Computed values

| Crystal | Space group | Theory | Site moments (Ta) [μB] |
|---|---|---|---|
| TiTaMn₂Ir₂Al₂ | P4̄m2 | r²SCAN | -0.09 |